formula & space group & functional & band centre from the valence band top (filled shells, Se 4p) [eV] \\
\hline
rhombohedral Cu₃LaSe₃ & R3̄, no. 148 & r2SCAN & -3.70 \\